First-principles data

With r2SCAN+rVV10, we obtain for K3TlS3 (C2/m, No. 12) a ΔE_hull of 0.0 meV/atom, an E_coh of 3.11 eV per atom, a calculated density of 3.22 g/cc and a SOC-corrected formation energy of -1.057 eV per atom.

With r²SCAN, we obtain for Ca3Au7Ge4 (Imm2, No. 44) an elastic constant C11 of 144 GPa, an elastic constant C12 of 69.2 GPa, an elastic constant C13 of 73.5 GPa, an elastic constant C22 of 108 GPa, an elastic constant C23 of 83.7 GPa and an elastic constant C33 of 103 GPa.

With r2SCAN+rVV10, we obtain for NbFe8Al3 (P3m1, No. 156) a density of states within about 0.4 eV of the Fermi energy of 0.634 states/eV per atom, a spin polarization near EF of -12.10 % and a maximum atom-resolved spin moment of 2.466 μB.

Calculations on BaSrSi (F-43m) with r2SCAN+SOC yield a calculated smallest direct gap of 0.316 eV.

Calculations on C18H14FNO2 (P-1) with r2SCAN+rVV10 yield a me* of 8.70 m_e.

Calculations on CaRh4Sn6 (I-42m, No. 121) with r²SCAN yield a bulk modulus of 115 GPa.

With HSE06+D3, we obtain for ZnWN2 (P6_3mc, No. 186) an E_form of -0.37 eV per atom.

With r²SCAN, we obtain for the (100) face of H2MnOCl2 (Pnma, No. 62) (4.4 Å film) a maximum atom-resolved spin moment of 4.350 μB.

Calculations on C8H7Cl2N3S (P-1, No. 2) with r2SCAN+rVV10 yield a ΔE_hull of 317 meV/atom, an E_coh of 4.72 eV per atom and a calculated density of 1.65 g/cc.

Calculations on electron carriers in SrCaYBiO6 (P-1, No. 2) with HSE06 with spin–orbit coupling yield a (PF/τ)_max (300 K, abs(S) ≥ 100 μV/K) of 7.3 ×10¹⁰ W/(m K² s).

With r2SCAN with spin–orbit coupling, we obtain for electrons in SrSn2O3 (Pcca) a Seebeck coefficient S at T = 900 K and doping concentration 1e+18 cm⁻³ of -698 uV/K, a Seebeck coefficient S at T = 900 K and doping concentration 1e+19 cm⁻³ of -499 uV/K, a Seebeck coefficient S at T = 900 K and doping concentration 1e+20 cm⁻³ of -302 uV/K and a Seebeck coefficient S at T = 900 K and doping concentration 1e+21 cm⁻³ of -114 uV/K.

With r²SCAN, we obtain for Mo3Si4 (I4/mmm, No. 139) a bulk modulus of 228 GPa.

Calculations on CaIrSn (P4/nmm, No. 129) with r2SCAN+rVV10 yield an interband ε2 at 3 eV of 12 and an interband ε2 at 5 eV of 7.1.

Calculations on MnRhPt3 (Cmcm) with r²SCAN yield a zz component of the Mn electric-field-gradient tensor in its principal axis system of 0.47 ×10²¹ V/m², a manganese electric field gradient (EFG) asymmetry parameter of 0.81, a magnitude of e²qQ/h at the Mn site of 3.74 MHz, a Mn NQR frequency ν_NQR (highest line) of 1.02 MHz and a rhodium electric field gradient (EFG) asymmetry parameter of 0.25.

With r2SCAN+rVV10, we obtain for RaAgTeF (P4/nmm, No. 129) an ab-plane effective electron mass of 0.22 m_e and an effective mass of electrons along the crystallographic c axis of 0.30 m_e.

With r²SCAN, we obtain for wurtzite GaAs (P63mc) a Fröhlich-model mass m* of valence-band holes of 0.39 m_e and a Fröhlich effective mass for electrons of 0.054 m_e.

With WC, we obtain for the (10-10) surface of Mg6RhAg2 (P-3m1) (8.0 Å film) (remark: doubtful: it includes the strain energy of another functional's geometry) a surface energy σ of 0.98 J/m2.

Calculations on Ta2CAs (P6_3/mmc, No. 194) with r²SCAN yield a magnetic moment of 0.00 μB/atom.

Calculations on BaLa2Ni9 (R-3m, No. 166) with r²SCAN yield a worst-axis ρ0λ of 32.9 ×10⁻¹⁶ Ω m² and a degree of transport spin polarisation of 6 %.

Calculations on ordered BaAg4Zn0.5Hg0.5 (P-6m2, No. 187) with HSE06 yield an E_form of -0.19 eV per atom.

Calculations on AgNiRuF6 (P-31c, No. 163) with r2SCAN+U yield an Ag RMS displacement per axis at 298 K of 0.123 Å, a Ni RMS displacement per axis at 298 K of 0.111 Å, a Ru RMS displacement per axis at 298 K of 0.105 Å and a F RMS displacement per axis at 298 K of 0.139 Å.

With r2SCAN+rVV10, we obtain for cubic TiIr3(100) on a cubic Cu3NbSe4(100) substrate (remark: this method failed a lab check: work of separation) a work per unit area to separate the interface into two free surfaces of 2.35 J/m2.

Calculations on InTeBr (P2_1/c, No. 14) with r2SCAN with spin–orbit coupling yield an intrinsic Seebeck coefficient along the direction of highest electrical conductivity at 900 K of -485 uV/K, an intrinsic Seebeck coefficient along the second most conductive axis at 900 K of -545 uV/K and a S (undoped, third-best conducting axis, 900 K) of 584 uV/K.

With HSE06, we obtain for the (010) face of Sr2Cu (Pnma, No. 62) (8.6 Å film) (remark: doubtful: it includes the strain energy of another functional's geometry) a surface energy σ of 0.50 J/m2.

With r²SCAN, we obtain for Ba2CuSi2O7 (C2/c, No. 15) an E_form of -2.80 eV per atom.

Calculations on Li8Bi2Po (Immm, No. 71) with r²SCAN yield an E_form of -0.72 eV per atom.

Calculations on TaPd2Pt (P4/mmm, No. 123) with PBEsol yield a wavenumber of the lowest-lying optical phonon at the Brillouin zone centre (negative if imaginary) of 107.4 cm^-1.

With r²SCAN, we obtain for In6SnBi (P4/mmm, No. 123) an avg. Bader vol. (In) of 26.2 Å3, an avg. Bader vol. (Sn) of 29.1 Å3 and an avg. Bader vol. (Bi) of 32.5 Å3.

Calculations on rhombohedral antimony triiodide with PBE0 yield a calculated bandgap energy of 3.74 eV. In experiments on it, the band gap is 2.3 eV.

Calculations on ordered Mg0.25Cd0.75Te (Amm2, No. 38) (at 300 K) with r2SCAN+rVV10 yield a κph of 4.0 W/m·K, a phonon thermal conductivity of the isotopically pure crystal of 4.0 W/m·K, a polycrystalline lattice thermal conductivity (100 nm grain size) of 2.0 W/m·K, a lattice heat diffusivity of 3.4 mm²/s, a volumetric specific heat at constant volume of 1.17 MJ/(m³ K) and a heat-capacity-weighted relative anharmonic linewidth (% of phonon frequency) of 1.9.

With r²SCAN, we obtain for BaCaSi (Pnma) (at 300 K) a median mean free path of heat-carrying phonons of 44 nm, a v_median of heat-carrying phonons of 1.9 km s⁻¹ and a median lifetime of heat-carrying phonons of 21 ps.

Calculations on SrPd12B6 (R-3m, No. 166) with r²SCAN yield a zz component of the Sr electric-field-gradient tensor in its principal axis system of -2.21 ×10²¹ V/m², a strontium electric field gradient (EFG) asymmetry parameter of 0.00, a magnitude of e²qQ/h at the Sr site of 16.3 MHz, a Sr NQR frequency ν_NQR (highest line) of 2.71 MHz, a zz component of the B electric-field-gradient tensor in its principal axis system of 0.69 ×10²¹ V/m² and a boron electric field gradient (EFG) asymmetry parameter of 0.30.